Calculated properties

r2SCAN gives rhombohedral Zr<sub>2</sub>V<sub>3</sub>Fe (space group #166) an E_above_hull of 3 meV/atom, a cohesion energy of 5.06 eV per atom, a total density of states (TDOS) at E<sub>F</sub> of 0.80 per eV per atom, a band value of the electronic specific heat coefficient of 11.34 mJ/(mol K²) and a density ρ of 6.71 g cm⁻³.
r2SCAN+rVV10 predicts that triclinic FeO(O<sub>2</sub>)(SO<sub>4</sub>) (space group #2) has an E_above_hull of 100 meV/atom, a cohesion energy of 4.16 eV per atom, a total density of states (TDOS) at E<sub>F</sub> of 0.28 per eV per atom, a band value of the electronic specific heat coefficient of 6.03 mJ/(mol K²) and a density ρ of 2.82 g cm⁻³.
r2SCAN gives IrPt3B2 (space group C2/m) an E_above_hull of 43 meV/atom, a cohesion energy of 6.33 eV per atom, a total density of states (TDOS) at E<sub>F</sub> of 0.32 per eV per atom, a band value of the electronic specific heat coefficient of 4.56 mJ/(mol K²), a density ρ of 17.13 g cm⁻³ and a formation energy E<sub>f</sub> calculated with spin–orbit coupling (SOC) of -0.208 eV per atom.
r2SCAN predicts that orthorhombic Sr<sub>2</sub>Rh<sub>2</sub>ZnIn (space group #72) has an E_above_hull of 89 meV/atom, a cohesion energy of 3.45 eV per atom, a total density of states (TDOS) at E<sub>F</sub> of 0.39 per eV per atom, a band value of the electronic specific heat coefficient of 5.46 mJ/(mol K²) and a density ρ of 6.53 g cm⁻³.
r2SCAN gives orthorhombic Th<sub>3</sub>SnC (space group #63) an E_above_hull of 30 meV/atom, a cohesion energy of 6.23 eV per atom, a total density of states (TDOS) at E<sub>F</sub> of 0.74 per eV per atom, a band value of the electronic specific heat coefficient of 8.70 mJ/(mol K²), a density ρ of 10.46 g cm⁻³ and a formation energy E<sub>f</sub> calculated with spin–orbit coupling (SOC) of -0.505 eV per atom.
r2SCAN gives monoclinic Pd<sub>4</sub>Cu<sub>3</sub> (space group #12) an E_above_hull of 90 meV/atom, a cohesion energy of 4.03 eV per atom, a total density of states (TDOS) at E<sub>F</sub> of 0.67 per eV per atom, a band value of the electronic specific heat coefficient of 11.06 mJ/(mol K²) and a density ρ of 10.59 g cm⁻³.
r2SCAN gives tetragonal Sc<sub>2</sub>CoAu (space group #123) an E_above_hull of 40 meV/atom, a cohesion energy of 4.61 eV per atom, a total density of states (TDOS) at E<sub>F</sub> of 0.47 per eV per atom, a band value of the electronic specific heat coefficient of 4.40 mJ/(mol K²), a density ρ of 8.05 g cm⁻³ and a formation energy E<sub>f</sub> calculated with spin–orbit coupling (SOC) of -0.589 eV per atom.
r2SCAN+U+rVV10 gives cubic Tl<sub>2</sub>CrI<sub>6</sub> (space group #225) an E_above_hull of 74 meV/atom, a total density of states (TDOS) at E<sub>F</sub> of 0.54 per eV per atom, a band value of the electronic specific heat coefficient of 11.43 mJ/(mol K²), a density ρ of 6.21 g cm⁻³ and a formation energy E<sub>f</sub> calculated with spin–orbit coupling (SOC) of -0.465 eV per atom.
r2SCAN predicts that tetragonal La<sub>2</sub>PtCu<sub>3</sub>Ga<sub>4</sub> (space group #115) has an E_above_hull of 33 meV/atom, a cohesion energy of 4.28 eV per atom, a total density of states (TDOS) at E<sub>F</sub> of 0.60 per eV per atom, a band value of the electronic specific heat coefficient of 14.1 mJ/(mol K²), a density ρ of 8.41 g cm⁻³ and a formation energy E<sub>f</sub> calculated with spin–orbit coupling (SOC) of -0.615 eV per atom.
r2SCAN gives Mg4Ag2Ga (space group R-3m) an E_above_hull of 81 meV/atom, a cohesion energy of 2.31 eV per atom, a total density of states (TDOS) at E<sub>F</sub> of 0.33 per eV per atom, a band value of the electronic specific heat coefficient of 5.39 mJ/(mol K²) and a density ρ of 4.53 g cm⁻³.
r2SCAN gives tetragonal EuAuAl<sub>6</sub> (space group #123) an E_above_hull of 4 meV/atom, a cohesion energy of 3.77 eV per atom, a total density of states (TDOS) at E<sub>F</sub> of 0.25 per eV per atom, a band value of the electronic specific heat coefficient of 4.72 mJ/(mol K²), a density ρ of 5.33 g cm⁻³ and a formation energy E<sub>f</sub> calculated with spin–orbit coupling (SOC) of -0.395 eV per atom.
r2SCAN+rVV10 predicts that monoclinic Sr<sub>4</sub>RhBr<sub>3</sub> (space group #13) has an E_above_hull of 50 meV/atom, a cohesion energy of 3.65 eV per atom, a total density of states (TDOS) at E<sub>F</sub> of 0.22 per eV per atom, a band value of the electronic specific heat coefficient of 4.08 mJ/(mol K²) and a density ρ of 4.35 g cm⁻³.
r2SCAN predicts that orthorhombic Y<sub>7</sub>Rh<sub>2</sub>Te<sub>2</sub> (space group #44) has an E_above_hull of 0.0 meV/atom, a cohesion energy of 4.99 eV per atom, a total density of states (TDOS) at E<sub>F</sub> of 0.66 per eV per atom, a band value of the electronic specific heat coefficient of 17.1 mJ/(mol K²), a density ρ of 6.04 g cm⁻³ and a formation energy E<sub>f</sub> calculated with spin–orbit coupling (SOC) of -0.957 eV per atom.
r2SCAN gives orthorhombic Rh<sub>2</sub>PtZn<sub>8</sub> (space group #71) an E_above_hull of 62 meV/atom, a cohesion energy of 2.94 eV per atom, a total density of states (TDOS) at E<sub>F</sub> of 0.29 per eV per atom, a band value of the electronic specific heat coefficient of 7.6 mJ/(mol K²), a density ρ of 9.84 g cm⁻³ and a formation energy E<sub>f</sub> calculated with spin–orbit coupling (SOC) of -0.354 eV per atom.
r2SCAN gives HfNbGa (space group P4/nmm) an E_above_hull of 32 meV/atom, a cohesion energy of 5.66 eV per atom, a total density of states (TDOS) at E<sub>F</sub> of 0.73 per eV per atom, a band value of the electronic specific heat coefficient of 5.16 mJ/(mol K²), a density ρ of 10.22 g cm⁻³ and a formation energy E<sub>f</sub> calculated with spin–orbit coupling (SOC) of -0.445 eV per atom.
r2SCAN+rVV10 predicts that monoclinic Cs<sub>5</sub>Bi<sub>2</sub>Te<sub>5</sub> (space group #12) has an E_above_hull of 78 meV/atom, a cohesion energy of 2.67 eV per atom, a total density of states (TDOS) at E<sub>F</sub> of 0.07 per eV per atom, a band value of the electronic specific heat coefficient of 2.2 mJ/(mol K²), a density ρ of 4.97 g cm⁻³ and a formation energy E<sub>f</sub> calculated with spin–orbit coupling (SOC) of -0.871 eV per atom.
r2SCAN gives Ni3RhSi2 (space group Pmc21) an E_above_hull of 0.0 meV/atom, a cohesion energy of 5.42 eV per atom, a total density of states (TDOS) at E<sub>F</sub> of 0.29 per eV per atom, a band value of the electronic specific heat coefficient of 4.08 mJ/(mol K²) and a density ρ of 8.09 g cm⁻³.
r2SCAN gives NaCuCrS3 (space group P21/m) an E_above_hull of 72 meV/atom, a cohesion energy of 3.76 eV per atom, a total density of states (TDOS) at E<sub>F</sub> of 0.32 per eV per atom, a band value of the electronic specific heat coefficient of 4.56 mJ/(mol K²) and a density ρ of 3.55 g cm⁻³.
r2SCAN gives orthorhombic SrYSi<sub>2</sub> (space group #38) an E_above_hull of 103 meV/atom, a cohesion energy of 4.43 eV per atom, a total density of states (TDOS) at E<sub>F</sub> of 0.43 per eV per atom, a band value of the electronic specific heat coefficient of 4.08 mJ/(mol K²) and a density ρ of 3.94 g cm⁻³.
r2SCAN gives tetragonal U<sub>2</sub>Cu<sub>2</sub>As<sub>3</sub>O (space group #129) an E_above_hull of 0.0 meV/atom, a cohesion energy of 5.01 eV per atom, a total density of states (TDOS) at E<sub>F</sub> of 0.48 per eV per atom, a band value of the electronic specific heat coefficient of 8.96 mJ/(mol K²), a density ρ of 10.02 g cm⁻³ and a formation energy E<sub>f</sub> calculated with spin–orbit coupling (SOC) of -1.239 eV per atom.
r2SCAN predicts that tetragonal La<sub>3</sub>Au<sub>2</sub> (space group #139) has an E_above_hull of 60 meV/atom, a cohesion energy of 4.41 eV per atom, a total density of states (TDOS) at E<sub>F</sub> of 0.89 per eV per atom, a band value of the electronic specific heat coefficient of 10.55 mJ/(mol K²), a density ρ of 9.14 g cm⁻³ and a formation energy E<sub>f</sub> calculated with spin–orbit coupling (SOC) of -0.694 eV per atom.
r2SCAN predicts that hexagonal Hf<sub>4</sub>SnC<sub>2</sub>P (space group #187) has an E_above_hull of 27 meV/atom, a cohesion energy of 6.96 eV per atom, a total density of states (TDOS) at E<sub>F</sub> of 0.22 per eV per atom, a band value of the electronic specific heat coefficient of 4.16 mJ/(mol K²), a density ρ of 11.33 g cm⁻³ and a formation energy E<sub>f</sub> calculated with spin–orbit coupling (SOC) of -1.043 eV per atom.
r2SCAN gives rhombohedral LiPd<sub>2</sub>Al<sub>4</sub> (space group #166) an E_above_hull of 0.0 meV/atom, a cohesion energy of 4.12 eV per atom, a total density of states (TDOS) at E<sub>F</sub> of 0.29 per eV per atom, a band value of the electronic specific heat coefficient of 4.83 mJ/(mol K²) and a density ρ of 5.08 g cm⁻³.
r2SCAN predicts that rhombohedral Ba<sub>4</sub>RhRe<sub>2</sub>O<sub>12</sub> (space group #160) has an E_above_hull of 0.0 meV/atom, a cohesion energy of 5.68 eV per atom, a total density of states (TDOS) at E<sub>F</sub> of 0.26 per eV per atom, a band value of the electronic specific heat coefficient of 11.4 mJ/(mol K²), a density ρ of 7.42 g cm⁻³ and a formation energy E<sub>f</sub> calculated with spin–orbit coupling (SOC) of -2.373 eV per atom.
r2SCAN gives orthorhombic LaRuSn<sub>2</sub> (space group #63) an E_above_hull of 53 meV/atom, a cohesion energy of 4.73 eV per atom, a total density of states (TDOS) at E<sub>F</sub> of 0.75 per eV per atom, a band value of the electronic specific heat coefficient of 7.12 mJ/(mol K²), a density ρ of 7.91 g cm⁻³ and a formation energy E<sub>f</sub> calculated with spin–orbit coupling (SOC) of -0.544 eV per atom.
r2SCAN+rVV10 gives trigonal CeYGa<sub>2</sub>Br<sub>2</sub> (space group #156) an E_above_hull of 4 meV/atom, a cohesion energy of 4.37 eV per atom, a total density of states (TDOS) at E<sub>F</sub> of 0.10 per eV per atom, a band value of the electronic specific heat coefficient of 1.38 mJ/(mol K²) and a density ρ of 5.41 g cm⁻³.
r2SCAN predicts that tetragonal La<sub>3</sub>Ag<sub>4</sub>P<sub>4</sub>O<sub>2</sub> (space group #139) has an E_above_hull of 48 meV/atom, a cohesion energy of 4.70 eV per atom, a total density of states (TDOS) at E<sub>F</sub> of 0.20 per eV per atom, a band value of the electronic specific heat coefficient of 6.1 mJ/(mol K²) and a density ρ of 6.69 g cm⁻³.
r2SCAN gives cubic Cr<sub>2</sub>Ir (space group #227) an E_above_hull of 212 meV/atom, a cohesion energy of 4.65 eV per atom, a total density of states (TDOS) at E<sub>F</sub> of 0.63 per eV per atom, a band value of the electronic specific heat coefficient of 4.44 mJ/(mol K²), a density ρ of 13.5 g cm⁻³ and a formation energy E<sub>f</sub> calculated with spin–orbit coupling (SOC) of 0.049 eV per atom.
r2SCAN predicts that Ti2Te (space group I4/mmm) has an E_above_hull of 139 meV/atom, a cohesion energy of 4.33 eV per atom, a total density of states (TDOS) at E<sub>F</sub> of 0.65 per eV per atom, a band value of the electronic specific heat coefficient of 4.62 mJ/(mol K²), a density ρ of 6.78 g cm⁻³ and a formation energy E<sub>f</sub> calculated with spin–orbit coupling (SOC) of -0.444 eV per atom.
r2SCAN gives cubic Cs<sub>3</sub>Sr<sub>4</sub>F<sub>12</sub> (space group #204) an E_above_hull of 104 meV/atom, a cohesion energy of 4.54 eV per atom, a total density of states (TDOS) at E<sub>F</sub> of 1.04 per eV per atom, a band value of the electronic specific heat coefficient of 46.6 mJ/(mol K²) and a density ρ of 3.74 g cm⁻³.
r2SCAN predicts that orthorhombic Mg<sub>6</sub>IrPt<sub>5</sub> (space group #65) has an E_above_hull of 14 meV/atom, a cohesion energy of 4.63 eV per atom, a total density of states (TDOS) at E<sub>F</sub> of 0.25 per eV per atom, a band value of the electronic specific heat coefficient of 7.0 mJ/(mol K²), a density ρ of 11.87 g cm⁻³ and a formation energy E<sub>f</sub> calculated with spin–orbit coupling (SOC) of -0.775 eV per atom.
r2SCAN gives rhombohedral CoPd<sub>2</sub>Ag (space group #166) an E_above_hull of 78 meV/atom, a cohesion energy of 3.92 eV per atom, a total density of states (TDOS) at E<sub>F</sub> of 0.79 per eV per atom, a band value of the electronic specific heat coefficient of 7.40 mJ/(mol K²) and a density ρ of 10.75 g cm⁻³.